Computed values

Calculations on Be₅Zn₇P₈ (P-4m2) with an optimally tuned hybrid (PBE-based) yield a tuned share of exact exchange at short range of 27.0 % and a spread of the Wannier function that it's tuned on of 2.71 Å². With r2SCAN, we obtain for Zr₃C₂Br₂ (P-3m1) a formation energy of -1.31 eV per atom. With r2SCAN, we obtain for Ca₄Y₃ScSe₈ (R-3m) a reflectance (450 nm) of 10 %, a reflectance (550 nm) of 6 %, a reflectance (633 nm) of 18 % and a reflectance (650 nm) of 24 %. With r2SCAN, we obtain for Cu₂₀Be₆Si (Fm-3m) a shear modulus of 52 GPa and a Young's modulus of 141 GPa. Experimentally, SiC (R3m) has a density of 3.21 g/cm³ (84R). Experimentally, SiC (β (cubic), F-43m) has a cohesive energy of 6.34 eV per atom. With r2SCAN, we obtain for 84R-SiC (R3m) an energy above hull of 0.0 meV/atom, a cohesive energy of 6.44 eV/atom and a density of 3.22 g/cm³. Calculations on free carriers (electrons) in WMo₂S₆ (P3m1) with r2SCAN with spin–orbit coupling (remark: The undoped crystal's own electrons and holes change the coefficient by 10 μV/K or more up to 10¹⁸ per cm³ at 900 K, and the second set's often at heavier doping and lower temperature too. Those values hang on the gap, and on giving electrons and holes the same relaxation time. r2SCAN usually makes a gap too narrow. HSE06 gives these bands a gap of 1.45 eV) yield a Seebeck coefficient at 600 K (doping 1e+18 per cm³) of -702 μV/K, a Seebeck coefficient at 600 K (doping 1e+19 per cm³) of -504 μV/K, a Seebeck coefficient at 600 K (doping 1e+20 per cm³) of -308 μV/K and a Seebeck coefficient at 600 K (doping 1e+21 per cm³) of -128 μV/K. Calculations on Zr₂Pt₂GaSb (I-42d) with r2SCAN yield a mean phonon frequency (Zr) of 187 cm-1, a mean phonon frequency (Pt) of 118 cm-1, a mean phonon frequency (Ga) of 159 cm-1 and a mean phonon frequency (Sb) of 150 cm-1. Calculations on MgGaAlO₄ (P4₁22) with r2SCAN yield a bulk over shear modulus of 1.78, a longitudinal sound speed of 8.90 km/s, a transverse sound speed of 5.05 km/s, a mean sound speed of 5.61 km/s, a Debye temperature of 783 K and a minimum lattice thermal conductivity of 2.3 W/(m K). Calculations on Sr₃Ir₂Sn₄ (C2/m) with r2SCAN yield an electrons per atom (filled shells, Ir 5d) of 8.3, a band centre from the Fermi level (filled shells, Ir 5d) of -2.46 eV, an electrons per atom (filled shells, Sn 5s) of 1.6, a band centre from the Fermi level (filled shells, Sn 5s) of -7.53 eV, an electrons per atom (filled shells, Sn 5p) of 3.1 and a band centre from the Fermi level (filled shells, Sn 5p) of -2.57 eV. With r2SCAN+rVV10 with HSE06 band edges, we obtain for a Ru_Mo center in molybdenite (moly disulfide) (P6₃/mmc) a unpaired electrons (charge +2) of 0.00, a unpaired electrons (charge +1) of 1, a unpaired electrons (charge 0) of 0.00 and a unpaired electrons (charge -1) of 1. Calculations on Nb₂AuC (R-3m) (biaxially strained by +1% in the (10-10) plane) with LDA yield a computed band gap of 0.00 eV. Calculations on Cs3PuF7 (Cm) with r2SCAN yield a magnetisation of 0.17 T.